[r²SCAN] Y2C electride in R-3m (remark: doubtful): ħω_p,c = 1.388 eV
[HSE06] LuRbF4 in Cmcm: calculated smallest direct band-gap energy E_g,dir = 8.25 eV
[r2SCAN+rVV10] ordered LiI0.25Cl0.75 in Pm-3m: ρ = 2.80 g cm⁻³, energy above the convex hull of competing phases = 75 meV per atom, cohesive energy per atom = 3.35 eV/atom
[PBEsol with the coupling to phonons] LiPd2Si in Fm-3m: linear specific heat coefficient = 5.76 mJ/(mol K²)
[r²SCAN] CuCl in P3121: formation enthalpy = -0.5 eV/atom; vs experiment: CuCl (cubic, F-43m): formation enthalpy = -135 kJ/mol, or -0.7 eV/atom
[HSE06] Cd2SbPS6, neutral S vacancy (3-fold site) in a sheet, 30-atom cell (remark: doubtful): ionisation energy = 6.6 eV
[r2SCAN+rVV10] ordered TiSe0.6S1.4 in Cm: ρ = 3.84 g cm⁻³, energy above the convex hull of competing phases = 2 meV per atom, cohesive energy per atom = 5.07 eV/atom
[PBEsol] Al3Ag in I4/mmm: lattice constant a = 4.038 Å, cell length c = 8.066 Å, ρ = 4.768 g cm⁻³, mean nearest-neighbour distance = 2.854 Å